First-principles data

MnCo$_{2}$Sn (#225), under biaxial strain of +1.5% in the (111) plane by PBEsol+SOC -> density of states within about 0.2 eV of the Fermi energy 0.331 states/eV per atom, largest local magnetic moment (spin contribution) 3.158 μ_B, maximum absolute site-resolved orbital moment m$_{orb}$ 0.035 μ_B [observed: unstrained MnCo2Sn (L2_1, Fm-3m): ordered moment 4 μB (for Mn)]
CdOsF$_{6}$ (#148) by GGA-PBEsol (remark: doubtful: the average over energy may be far from the value at the Fermi level itself, and can even change the other way) -> density of states within about 0.2 eV of the Fermi energy 0.800 states/eV per atom
Pd$_{3}$AuZn$_{4}$ (#123) by r²SCAN -> density of states within about 0.2 eV of the Fermi energy 0.241 states/eV per atom
SrPdP(11$\bar{2}$0) slab (#194), 4.1 Å thick film by BLYP (remark: doubtful) -> density of states within about 0.2 eV of the Fermi energy 0.874 states/eV per atom